Calculated properties

## GeS (#12)
r2SCAN+D4 results
density: 3.64 g/cm³
experiment: GeS (amorphous): density = 3.31 g/cm³ (red-brown form, specific gravity)